| Formula | Space group | Functional | Unit cell volume (Z = 4) [Å³] |
|---|---|---|---|
| LiAlF4 | Cmc21 | DFT (r2SCAN) | 259.9 |